KBaBi (space group Pnma) by optB88-vdW → conventional cell volume (12 atoms) 505.8 Å³, volume per atom 42.15 Å³
Fe5Sn (space group C2/m) by DFT-r2SCAN → conventional cell volume (12 atoms) 157.3 Å³
Ti2BN (space group Cmcm) by DFT-r2SCAN → conventional cell volume (Z = 4) 161.4 Å³
Ba2AuP (space group R-3m) by DFT-PBEsol → conventional cell volume (hexagonal axes) 419.3 Å³, number of formula units Z 3, volume per atom 34.94 Å³
W4Mo3 (space group Fmmm) by PET-OMat-S (machine-learned potential) → conventional cell volume (Z = 4) 448.3 Å³
La2TaPt4Si3 (space group P-4m2) by r2SCAN+SOC → conventional cell volume 189.3 Å³, number of atoms in the cell 10
YTeBr (space group Pmmn) by HSE06+D3 → conventional cell volume (Z = 2) 212.2 Å³
Cu3BiS4 (space group P-43m) by MACE-MPA-0 (machine-learned potential) → conventional cell volume 163.9 Å³, number of formula units Z 1
PdTi7Ge4 (space group P-3m1) by MACE-MPA-0 (machine-learned potential) → conventional cell volume 190.2 Å³, number of atoms in the cell 12, volume per atom 15.85 Å³
3R-NbS2 by vdW-DF-cx → conventional cell volume (hexagonal axes, 9 atoms) 169.9 Å³
GeSi6C (space group P3m1) by DFT-r2SCAN → conventional cell volume (Z = 1) 143.8 Å³
LaIrGe3 (space group I4mm) by optB88-vdW → conventional cell volume (Z = 2) 210.1 Å³
ordered ScSb0.5As0.5 (space group R-3m) by OFR2 → conventional cell volume (hexagonal axes, 12 atoms) 268.1 Å³, volume per atom 22.34 Å³
TiCo2Al (space group P4/mmm) by DFT (LDA) → conventional cell volume 46.40 Å³, number of atoms in the cell 4
C14 CaMg2 by revTPSS → conventional cell volume (12 atoms) 336.0 Å³
LaAu2Ge2 (space group I4/mmm) by vdW-DF-cx → conventional cell volume 204.6 Å³, number of atoms in the cell 10
PoO2 (space group Pbca) by HSE06+D3 → conventional cell volume 340.6 Å³, number of atoms in the cell 24
HfZrPt2AlBi (space group I-4) by PET-OMAD-S+D3(BJ) (machine-learned potential) → conventional cell volume (24 atoms) 486.4 Å³, volume per atom 20.27 Å³
NiAs-type PtSn by revPBE → conventional cell volume (Z = 2) 84.45 Å³
LiCaAuGe (space group F-43m) by DFT-r2SCAN → conventional cell volume 296.5 Å³, number of formula units Z 4, volume per atom 18.53 Å³
PbSb2Te4 (space group R-3m) by r2SCAN+rVV10 → conventional cell volume (hexagonal axes) 697.4 Å³, number of formula units Z 3
RuPt (space group P4/nmm) by DFT-r2SCAN → conventional cell volume (Z = 2) 57.76 Å³, volume per atom 14.44 Å³
GeBiTe3 (space group P-31m) by DFT (LDA) → conventional cell volume (Z = 2) 317.3 Å³
BaTm2ZnO5 (space group Pnma) by DFT-HSE06 → conventional cell volume 478.8 Å³, number of formula units Z 4
SbAlI6 (space group C2/m) by HSE06+D3 → conventional cell volume (32 atoms) 1478 Å³
beta-Si3N4 (space group P63/m) by PET-OMat-S+D3(BJ) (machine-learned potential) → conventional cell volume (14 atoms) 146.1 Å³
ordered Si0.5Sn0.5 (space group F-43m) by DFT-PBE → conventional cell volume 223.5 Å³, number of atoms in the cell 8
MgCu2SiS2TeSe (space group Cm) by DFT-HSE06 → conventional cell volume 347.5 Å³, number of formula units Z 2, volume per atom 21.72 Å³
ramsdellite TiO2 by rigid-ion Morse (force field) → conventional cell volume (12 atoms) 136.4 Å³, volume per atom 11.36 Å³
Pb4Bi2IBr (space group P2/m) by DFT-PBEsol → conventional cell volume 277.2 Å³, number of formula units Z 1, volume per atom 34.65 Å³
Tl-2201 (Tl2Ba2CuO6) (space group I4/mmm) by DFT-r2SCAN → conventional cell volume 352.2 Å³, number of formula units Z 2
Mn2IrAu2 (space group I4/mmm) by DFT-r2SCAN → conventional cell volume (10 atoms) 154.9 Å³